Calculated properties

1. AgGaTe2 (I-42d), temperature: 300: Boltzmann equation in PBEsol mean lattice thermal conductivity at 300 K by the Boltzmann equation in PBEsol 2.45 W/(m K), lattice thermal conductivity in its worst direction at 300 K by the Boltzmann equation in PBEsol 2.44 W/(m K), ratio of the best direction's lattice thermal conductivity to the worst's at 300 K by the Boltzmann equation in PBEsol 1.02, mean width of the phonons, as a share of their frequency, at 300 K by the Boltzmann equation in PBEsol 2.62 %, share of the lattice thermal conductivity that is tunnelling between modes at 300 K by the Boltzmann equation in PBEsol 3.49 %; vs measured: thermal conductivity 1 W/(m K) (chalcopyrite, 300 K)